First-principles data

Ga2Ge2O7 (C2/m, #12), n-type conduction
functional: r²SCAN + SOC
maximum power factor per unit relaxation time (PF/τ) at room temperature: 2.2 ×10¹⁰ W/(m K² s)
maximum power factor per unit relaxation time (PF/τ) at 600 K: 6.1 ×10¹⁰ W/(m K² s)
maximum power factor per unit relaxation time (PF/τ) at 900 K: 11 ×10¹⁰ W/(m K² s)

Ba4AgSn (C2/c, #15)
functional: r2SCAN meta-GGA
net magnetization: 0.04 Bohr magnetons per atom

SrPdGe3 (I4mm, #107)
functional: PET-OMAD-S (machine-learned potential)
isotropic shear modulus μ (Hill approximation): 26.76 GPa
Young's modulus (Voigt–Reuss–Hill average): 71.78 GPa
elastic stiffness constant C11: 103.8 GPa
elastic stiffness constant C12: 62.83 GPa
elastic stiffness constant C13: 61.09 GPa
elastic stiffness constant C33: 101.2 GPa

Li2ReCl6 (R-3)
functional: r²SCAN+rVV10
distance between the nearest rhenium and chlorine atoms: 2.37 Å
distance between the nearest lithium and chlorine atoms: 2.52 Å

BaMg5P4 (P-3m1, #164)
functional: r2SCAN meta-GGA
lowest zone-centre optic mode frequency (negative when imaginary): 74.92 cm⁻¹
ε_∞ (isotropic average): 7.684
orientationally averaged refractive index in the long-wavelength limit: 2.772

HoAlGe (Cmcm, #63)
functional: r2SCAN meta-GGA
bulk modulus B: 91 GPa

ScMgZrZn (F-43m)
functional: r2SCAN meta-GGA
formation energy from the elements: -0.11 eV per atom

amorphous Si2N2O, B-for-Si substitution (B_Si)
functional: HSE06 hybrid DFT
remark: this method failed its lab check in oxides; a learned potential made the glass; the carrier often lies away from the defect
standard deviation of the (0/-1) trap level above E_V among sites: 0.43 eV

Ga2TeS (R3m), -3% uniaxial strain along [1-100], other dimensions held
functional: r²SCAN+D3(BJ)
total energy per atom referenced to zero strain: 7.292 meV/atom
tension-positive uniaxial stress: -2.964 GPa

HfNiCuIn (F-43m, #216), -1% equibiaxial strain in (001)
functional: r2SCAN meta-GGA
volume per atom: 15.4 Å³/atom

KNiPaS4 (P-1, #2)
functional: r²SCAN shifted to the HSE06 gap
calculated absorption threshold measured from the band-gap energy: 0.05 eV
direct optical absorption onset E_onset at 10 μm⁻¹: 2.39 eV
direct-transition absorption coefficient α(589 nm): 0.00 per μm
ideal solar cell efficiency for a 0.5 μm thick absorber with direct absorption only: 18.3 %

CaNiAsH2 (P63/mmc)
functional: r2SCAN meta-GGA
resistivity–mean free path product along the worst axis: 19.4 ×10⁻¹⁶ Ω m²